Simulation summary

compound	space group	system	method	remark	result
Sr2CaWO6	Pmmn	-	r2SCAN	-	splitting of the top two valence bands 0.00 eV
Sc4CoPd2	R-3m	-	r2SCAN	-	plasma energy ħω_p 3.36 eV; Fermi velocity vF (rms) 4.14 ×10⁵ m/s; ρ0λ product 18.7 ×10⁻¹⁶ Ω m²; lowest free-carrier plasma energy 3.26 eV; ħω_p (max) 3.41 eV; ρ0λ along the best axis 18.0 ×10⁻¹⁶ Ω m²
Pd3S8	R-3	-	r2SCAN	-	ΔHf -0.23 eV per atom
tetragonal hafnia	-	Li_i, Δμ at the growth limit of lowest defect ΔHf	r2SCAN with HSE06 band edges	further charges may be stable	formation energy in the +1 charge state with the Fermi level at the valence band maximum -3.12 eV